DFT results

MoRh [P4/mmm] | PBEsol | unit cell volume (Z = 1): 28.50 Å³ | volume per atom: 14.25 Å³
trigonal CaY3Co2 [P3m1, no. 156] | r2SCAN | volume of the conventional unit cell: 169.6 Å³ | number of formula units Z: 1
matlockite-type CaHBr | SevenNet-l3i5+D3(BJ) (machine-learned potential) | unit cell volume (6 atoms): 115.0 Å³
cubic Lu4PtCd [F-43m, no. 216] | PBEsol | unit cell volume (Z = 16): 2284 Å³